DFT results

Compound, Symmetry, Functional, Result
GeSiO₄, "Cmmm, #65", GGA-PBE, unit-cell volume 107.1 Å³; number of formula units Z 2
In₅Co₂Zr₄, "P2/m, #10", r2SCAN meta-GGA, conventional cell volume (11 atoms) 223.3 Å³
Pt₄Sr₃Ge₂, "C2/m, #12", GGA-PBEsol, cell volume (18 atoms) 409.7 Å³; volume per atom 22.76 Å³
Ge₃C, "P6₃mc, #186", GGA-PBEsol, unit cell volume 136.8 Å³; number of formula units Z 2
Ag₂MgTeSe₄, "P2/m, #10", GGA-PBEsol, volume of the conventional unit cell (8 atoms) 172.6 Å³
Ni5Si, Cmmm, GGA-PBEsol, cell volume V 124.7 Å³; number of atoms in the cell 12; volume per atom 10.40 Å³
HfPb2, P4/nmm, OFR2, cell volume V 151.9 Å³; number of formula units Z 2
CrLaAs₂, "R3̄m, #166", GGA-PBEsol, "unit cell volume (hexagonal axes, Z = 3) 250.5 Å³"
ZrPt₂Ce₈O₂₀, "Cmmm, #65", r2SCAN meta-GGA, unit cell volume (62 atoms) 817.8 Å³
Mn₃NiN (manganese nickel nitride), "P4̄m2, #115", HSE06 hybrid DFT, cell volume V 62.85 Å³; number of atoms in the cell 5
C5H6N2O4, P-1, r2SCAN+rVV10, unit-cell volume 307.7 Å³; number of atoms in the cell 34; volume per atom 9.050 Å³
In₅CoHo, "P4/mmm, #123", r2SCAN meta-GGA, unit cell volume (7 atoms) 152.5 Å³
Na2NiRhF8, Cmmm, r2SCAN+U, unit-cell volume (Z = 2) 314.4 Å³; volume per atom 13.10 Å³
NbTaC₂, "R3̄m, #166", GGA-PBEsol, "volume of the conventional unit cell (hexagonal axes, 12 atoms) 131.8 Å³"
Pt₂Rh₃La, "P6/mmm, #191", r2SCAN meta-GGA, conventional cell volume 107.2 Å³; number of atoms in the cell 6
Ni₂BaP₂, "I4/mmm, #139", r2SCAN meta-GGA, cell volume V 183.5 Å³; number of formula units Z 2; volume per atom 18.35 Å³
Sr3P4, Fdd2, GGA-PBEsol, unit cell volume (56 atoms) 1408 Å³
SnGa₂Te, "I4̄2d, #122", r2SCAN+rVV10, conventional cell volume 473.0 Å³; number of atoms in the cell 16
Ti2Al, P-62m, GGA-PBEsol, cell volume (6 atoms) 97.98 Å³
TaAl₂C₃, "P3̄m1, #164", rev-vdW-DF2, volume of the unit cell (Z = 1) 61.80 Å³
La2NCl3, Ibam, r2SCAN meta-GGA, unit cell volume 592.8 Å³; number of formula units Z 4
InAlN2, P3m1, PET-MAD-S 1.6 (machine-learned potential), cell volume V 51.50 Å³; number of formula units Z 1
NbRb₂Br₄I₂, "I4/mmm, #139", PET-OMat-S (machine-learned potential), volume of the conventional unit cell (Z = 2) 704.5 Å³
SnHg₂S₂Br₂, "P2₁/c, #14", r2SCAN+rVV10, unit-cell volume (Z = 4) 779.2 Å³
VTa₂C₃, "P3̄m1, #164", GGA-PBEsol, unit cell volume (Z = 1) 61.50 Å³; volume per atom 10.25 Å³
MgLa2HfO6, R-3, r2SCAN0, unit cell volume (hexagonal axes) 384.1 Å³; number of formula units Z 3
GaRu₂Ca₂Si, "P4mm, #99", r2SCAN meta-GGA, volume of the unit cell 123.5 Å³; number of formula units Z 1
B-niobium pentoxide, -, PET-OMat-S (machine-learned potential), unit cell volume (Z = 4) 356.6 Å³
SnLa₄Se₂S, "I4/mmm, #139", GGA-PBEsol, volume of the unit cell 453.1 Å³; number of atoms in the cell 16; volume per atom 28.32 Å³
CsBePuSe3, P21/m, r2SCAN+rVV10, unit-cell volume 369.7 Å³; number of formula units Z 2
RhRbCsCl₄Br₂, "I4̄m2, #119", GGA-PBEsol, conventional cell volume 514.7 Å³; number of atoms in the cell 18
ZnIrNbMg, "F4̄3m, #216", r2SCAN+rVV10, volume of the conventional unit cell (16 atoms) 249.5 Å³